Formula	Symmetry	Theory	Shear modulus G [GPa]	Modulus of elasticity in tension [GPa]
Mn4Al11	P-1	r²SCAN	79	185